When trigonal Eu5Ta4O15 [P-3m1] is calculated with r2SCAN, the magnetic moment per atom is 0.29 μB per atom.
When NaCaCeF6 [P3] is calculated with r²SCAN+U, the E_above_hull is 0.0 meV per atom and the volumetric mass density is 4.48 g/cc.
We ran HSE06 on N_O–Ge_Y in cubic Y2O3 and found that its trap level Et − Ev (3+/4+) is 1.28 eV, its trap depth Ec − Et (3+/4+) is 4.38 eV, its trap level Et − Ev (+/3+) is 1.85 eV, its trap depth Ec − Et (+/3+) is 3.80 eV, its trap level Et − Ev (0/+) is 2.09 eV and its trap depth Ec − Et (0/+) is 3.56 eV.
When the (100) surface of Ti4P3 [I-43d] (ending in 2 Ti over 2 P) is calculated with r2SCAN, the E_vac − EF is 3.60 eV.